Calculated properties

## Na5Pd2Tl5 (space group C2/m)
r²SCAN results
modulus of rigidity: 9 GPa
Young modulus: 25 GPa